With r2SCAN+U, we obtain for Tl3UBr6 (P21/c) an energy above hull of 27 meV/atom and a density of 5.86 g/cm³.

Calculations on Br1 F2 K1 O2 (Cmcm) with r2SCAN yield an energy above hull of 111 meV/atom, a cohesive energy of 2.75 eV/atom and a density of 2.64 g/cm³.

With r2SCAN+rVV10, we obtain for C$_{10}$H$_{4}$Ba$_{2}$O$_{9}$ (C2/c) an energy above hull of 121 meV/atom, a cohesive energy of 5.88 eV/atom and a density of 3.26 g/cm³.

Calculations on K3Fe2H9 (P63/mmc) with r2SCAN yield an energy above hull of 1 meV/atom, a cohesive energy of 2.49 eV/atom and a density of 2.10 g/cm³.

With r2SCAN+rVV10, we obtain for Li3YSc2Te6 (C2/m) an energy above hull of 15 meV/atom, a cohesive energy of 4.15 eV/atom, a density of 5.01 g/cm³ and a formation energy with spin-orbit coupling of -1.417 eV/atom.

Calculations on As2 Fe1 Na1 O7 (C2) with r2SCAN+U yield an energy above hull of 0.0 meV/atom and a density of 4.19 g/cm³.

Calculations on Cs1 Te3 U1 Zn1 (Cmcm) with r2SCAN+rVV10 yield an energy above hull of 0.0 meV/atom, a cohesive energy of 3.69 eV/atom, a density of 6.10 g/cm³ and a formation energy with spin-orbit coupling of -1.002 eV/atom.

With r2SCAN+U+rVV10, we obtain for Ag1 Cl6 K1 Ni1 (P312) an energy above hull of 80 meV/atom and a density of 2.94 g/cm³.

Calculations on Ag3 F7 Ti1 (R3m) with r2SCAN yield an energy above hull of 31 meV/atom, a cohesive energy of 4.08 eV/atom and a density of 5.76 g/cm³.

With r2SCAN+rVV10, we obtain for Cd1 Cl6 Sr2 (P2$_{1}$/c) an energy above hull of 16 meV/atom, a cohesive energy of 3.87 eV/atom and a density of 3.58 g/cm³.

With r2SCAN+U, we obtain for V2O2(AsO4) (P212121) an energy above hull of 0.0 meV/atom and a density of 4.55 g/cm³.

Calculations on Cs3 La2 S6 Sm1 (C2/m) with r2SCAN+rVV10 (remark: 4f levels left out) yield an energy above hull of 4 meV/atom and a density of 4.48 g/cm³.

Calculations on ZnCoPu2O8 (Cmmm) with r2SCAN+U yield an energy above hull of 166 meV/atom and a density of 8.38 g/cm³.

With r2SCAN, we obtain for F6 Pt1 Rb1 (P-1) an energy above hull of 0.0 meV/atom, a cohesive energy of 3.40 eV/atom, a density of 5.23 g/cm³ and a formation energy with spin-orbit coupling of -1.983 eV/atom.

With r2SCAN+rVV10, we obtain for ZnZrCl6 (P-31c) an energy above hull of 8 meV/atom, a cohesive energy of 3.82 eV/atom and a density of 3.09 g/cm³.

Calculations on MnP4O12 (C2/c) with r2SCAN+U yield an energy above hull of 65 meV/atom and a density of 3.08 g/cm³.

With r2SCAN, we obtain for Ag1 O8 S2 Tl1 (C2/m) an energy above hull of 0.0 meV/atom, a cohesive energy of 3.97 eV/atom, a density of 5.00 g/cm³ and a formation energy with spin-orbit coupling of -1.156 eV/atom.

Calculations on C16H14INO (P21) with r2SCAN+rVV10 yield an energy above hull of 274 meV/atom, a cohesive energy of 5.00 eV/atom, a density of 1.71 g/cm³ and a formation energy with spin-orbit coupling of 0.009 eV/atom.

With r2SCAN+rVV10, we obtain for Cl12 Fr4 Sb1 Tl1 (P4/mmm) an energy above hull of 0.0 meV/atom, a density of 4.78 g/cm³ and a formation energy with spin-orbit coupling of -1.640 eV/atom.

Calculations on Cu2 Ge1 S4 Sr1 (Pmn2$_{1}$) with r2SCAN yield an energy above hull of 53 meV/atom, a cohesive energy of 4.05 eV/atom and a density of 4.06 g/cm³. In experiments on Cu2 Ge1 S4 Sr1 (trigonal), the density is 4.12 g/cm³ (calculated from X-ray cell).

With r2SCAN, we obtain for La6Ti3O5Se9 (C2/m) an energy above hull of 9 meV/atom, a cohesive energy of 5.89 eV/atom and a density of 6.01 g/cm³.

With r2SCAN+rVV10, we obtain for Rb2PdI2Cl4 (I4/mmm) an energy above hull of 4 meV/atom, a cohesive energy of 2.88 eV/atom, a density of 4.08 g/cm³ and a formation energy with spin-orbit coupling of -1.300 eV/atom.

Calculations on K2NaRhCl6 (P-3m1) with r2SCAN+rVV10 yield an energy above hull of 17 meV/atom, a cohesive energy of 3.39 eV/atom and a density of 2.63 g/cm³.

With r2SCAN, we obtain for AgSO4 (Pnma) an energy above hull of 0.0 meV/atom, a cohesive energy of 3.87 eV/atom and a density of 4.18 g/cm³.

Calculations on Lu4 N2 S3 (C2/m) with r2SCAN yield an energy above hull of 15 meV/atom, a cohesive energy of 6.17 eV/atom and a density of 7.73 g/cm³.

With r2SCAN, we obtain for Cu2 Mo1 O4 (Fd-3m) an energy above hull of 104 meV/atom, a cohesive energy of 4.85 eV/atom and a density of 6.04 g/cm³.

With r2SCAN+U, we obtain for Mn2FeF6 (P42/mnm) an energy above hull of 2 meV/atom and a density of 4.01 g/cm³.

Calculations on orthorhombic SrCuO$_{2}$ with r2SCAN yield an energy above hull of 0.0 meV/atom, a cohesive energy of 4.78 eV/atom and a density of 5.34 g/cm³. Measurements on SrCuO2 (Cmcm) find a density of 5.32 g/cm³ (single crystal, X-ray density).

With r2SCAN, we obtain for MnSb2S4 (Pnma) an energy above hull of 12 meV/atom, a cohesive energy of 3.40 eV/atom, a density of 4.38 g/cm³ and a formation energy with spin-orbit coupling of -0.518 eV/atom. When it is measured, the density is 4.512 g/cm³ (single crystal, 295 K, X-ray density, single-crystal X-ray diffraction).

With r2SCAN+U+rVV10, we obtain for Cl4 H1 Mn1 (C2/c) an energy above hull of 63 meV/atom and a density of 2.28 g/cm³.

With r2SCAN+rVV10, we obtain for CuH10As4O16 (P-1) an energy above hull of 4 meV/atom, a cohesive energy of 3.91 eV/atom and a density of 3.39 g/cm³.

Calculations on Co4 O8 Yb1 (C2/m) with r2SCAN+U yield an energy above hull of 79 meV/atom, a density of 6.29 g/cm³ and a formation energy with spin-orbit coupling of -1.556 eV/atom.